Computed values

Calculations on Sc3S4 (I4/mmm, tetragonal) with PET-MAD-S 1.6 (machine-learned potential) yield a cell volume V (14 atoms) of 278.1 Å³ and a volume per atom of 19.86 Å³.
Calculations on RuW2 (Cmmm, orthorhombic) with r2SCAN yield a cell volume V (12 atoms) of 183.1 Å³.
With r2SCAN, we obtain for Cu2HfP2 (P-3m1, trigonal) a cell volume V of 76.00 Å³ and a number of formula units Z of 1.
Calculations on KCs3 (Fm-3m, cubic) with SCAN yield a cell volume V of 1711 Å³, a number of formula units Z of 4 and a volume per atom of 106.9 Å³.
With r2SCAN, we obtain for Pb6Pd2SrBa (Amm2, orthorhombic) a cell volume V (20 atoms) of 593.4 Å³.
With r2SCAN, we obtain for Ir9MnCr2 (P-1, triclinic) a cell volume V (12 atoms) of 166.9 Å³ and a volume per atom of 13.91 Å³.
With r2SCAN, we obtain for Hf6FeCa7N14 (P-1, triclinic) a cell volume V of 358.4 Å³, a number of atoms in the cell of 28 and a volume per atom of 12.80 Å³.
Calculations on Cd3Zn3Se2Te4 (Cm) with MACE-MPA-0 (machine-learned potential) yield a cell volume V of 744.6 Å³ and a number of formula units Z of 2.
Calculations on NbTa5C3 (P31m, trigonal) with optB86b-vdW yield a cell volume V (9 atoms) of 124.8 Å³.
Calculations on AuInO (P4/mmm, tetragonal) with PBE yield a cell volume V of 54.70 Å³, a number of formula units Z of 1 and a volume per atom of 18.23 Å³.
Calculations on AlGa3As4 (P3m1, trigonal) with PBEsol yield a cell volume V of 368.0 Å³, a number of formula units Z of 2 and a volume per atom of 23.00 Å³.
Calculations on FeB-type PtY with r²SCAN+rVV10 yield a cell volume V of 174.2 Å³ and a number of atoms in the cell of 8.
With r²SCAN+D4, we obtain for YNiSb (F-43m) a cell volume V (Z = 4) of 251.3 Å³.
With MACE-MPA-0 (machine-learned potential), we obtain for LaYO3 (lanthanum yttrium oxide) (P3m1, trigonal) a cell volume V (5 atoms) of 76.42 Å³.
Calculations on NiAgIn3 (P3m1) with PET-OMat-S (machine-learned potential) yield a cell volume V (5 atoms) of 103.1 Å³.
With LDA, we obtain for tetragonal lead titanium oxide (P4mm, tetragonal) a cell volume V of 59.81 Å³ and a number of atoms in the cell of 5.
Calculations on AgP2O6 (Cmcm, orthorhombic) with r2SCAN yield a cell volume V of 453.6 Å³ and a number of atoms in the cell of 36.
Calculations on Pd5MgAs (P4/mmm, tetragonal) with r²SCAN+D3(BJ) yield a cell volume V of 108.1 Å³ and a number of formula units Z of 1.
Calculations on cubic barium tin oxide with r²SCAN+rVV10 yield a cell volume V of 69.85 Å³, a number of formula units Z of 1 and a volume per atom of 13.97 Å³.
Calculations on NiPt3Ge2Si2 (Pm, monoclinic) with MACE-MPA-0 (machine-learned potential) yield a cell volume V of 122.0 Å³, a number of formula units Z of 1 and a volume per atom of 15.25 Å³.
Calculations on BeCo2 (Pnma, orthorhombic) with r2SCAN yield a cell volume V of 117.7 Å³, a number of formula units Z of 4 and a volume per atom of 9.810 Å³.
With r²SCAN+rVV10, we obtain for CaFrI3 (P6_3/mmc, hexagonal) a cell volume V (Z = 2) of 452.9 Å³.
With r2SCAN, we obtain for TaW2 (Fmmm) a cell volume V (Z = 4) of 197.6 Å³.
Calculations on Ge2Sn (P3m1, trigonal) with GFN1-xTB (tight binding) yield a cell volume V (Z = 2) of 161.4 Å³.
With r²SCAN+rVV10, we obtain for CsI2 (I4/mmm, tetragonal) a cell volume V (Z = 4) of 621.8 Å³.
With vdW-DF-cx, we obtain for NH6AsO4 (I-42d) a cell volume V (48 atoms) of 453.6 Å³.
With Hartree-Fock, we obtain for GaInS2 (I4/mcm, tetragonal) a cell volume V of 446.6 Å³ and a number of atoms in the cell of 16.
With LDA, we obtain for rock-salt lead(II) telluride a cell volume V of 256.5 Å³, a number of atoms in the cell of 8 and a volume per atom of 32.06 Å³.
With PBEsol, we obtain for Ca8N4Se (F-43m, cubic) a cell volume V of 1167 Å³ and a number of atoms in the cell of 52.
With r2SCAN, we obtain for Sm2Ti2O5S2 (I4/mmm) a cell volume V (22 atoms) of 337.3 Å³.
With PBEsol, we obtain for thiospinel Ni2CoS4 a cell volume V (Z = 8) of 789.0 Å³.
With PBEsol, we obtain for In2TlRbCl4 (P2/m, monoclinic) a cell volume V of 257.1 Å³ and a number of atoms in the cell of 8.